Computed values

Q: What does r²SCAN give for 6H-perovskite Ba$_{3}$MgO$_{9}$Ru$_{2}$?
A: The quadrupole coupling size (Ru) is 8.47 MHz and the highest NQR line (Ru) is 2.54 MHz.

Q: What does r²SCAN give for Cu2Au6Al (C2/m)?
A: The quadrupole coupling size (Al) is 5.04 MHz and the highest NQR line (Al) is 1.40 MHz.

Task: estimate the r²SCAN result for La5Al2Sb (I4/mcm).
Answer: quadrupole coupling size (Sb) 17.9 MHz and highest NQR line (Sb) 5.36 MHz

Q: What does r2SCAN+rVV10 give for BiGe$_{2}$Te$_{3}$Y$_{6}$ (C2/m, no. 12)?
A: The quadrupole coupling size (Bi) is 46.0 MHz and the highest NQR line (Bi) is 7.40 MHz.